DFT results

## AcSnSbO₆ in No. 163
r2SCAN+SOC results
valence-band spin splitting: 0.00 meV
spin-splitting coefficient αVB: 0.00 eV Å
spin splitting of the conduction band: 0.00 meV
SOC-induced spin-splitting parameter α (conduction band): 0.00 eV Å

## Ba₂LaBiO₆ in No. 148
r2SCAN+SOC results
valence-band spin splitting: 0.00 meV
spin-splitting coefficient αVB: 0.00 eV Å
spin splitting of the conduction band: 0.00 meV
SOC-induced spin-splitting parameter α (conduction band): 0.00 eV Å

## RbB₃O₅ in No. 19
r2SCAN+SOC results
valence-band spin splitting: 2 meV
spin splitting of the conduction band: 0.00 meV

## Ag₂HgGeTe₃S in No. 8
r2SCAN+SOC results
valence-band spin splitting: 17 meV
spin-splitting coefficient αVB: 0.76 eV Å
spin splitting of the conduction band: 62 meV
SOC-induced spin-splitting parameter α (conduction band): 1.6 eV Å

## Ag2ZrSeS2 in C2/m
r2SCAN+SOC results
valence-band spin splitting: 0.00 meV
spin-splitting coefficient αVB: 0.00 eV Å
spin splitting of the conduction band: 0.00 meV
SOC-induced spin-splitting parameter α (conduction band): 0.00 eV Å

## C₁₄H₁₅O₂₂S₄Sc₃ in No. 2
r2SCAN+SOC results
valence-band spin splitting: 0.00 meV
spin-splitting coefficient αVB: 0.00 eV Å
spin splitting of the conduction band: 0.00 meV
SOC-induced spin-splitting parameter α (conduction band): 0.00 eV Å

## Ca₂Cu₂HfS₅ in No. 12
r2SCAN+SOC results
valence-band spin splitting: 0.00 meV
spin-splitting coefficient αVB: 0.00 eV Å
spin splitting of the conduction band: 0.00 meV
SOC-induced spin-splitting parameter α (conduction band): 0.00 eV Å

## BaTiGeO₅ in No. 15
r2SCAN+SOC results
valence-band spin splitting: 0.00 meV
spin-splitting coefficient αVB: 0.00 eV Å
spin splitting of the conduction band: 0.00 meV
SOC-induced spin-splitting parameter α (conduction band): 0.00 eV Å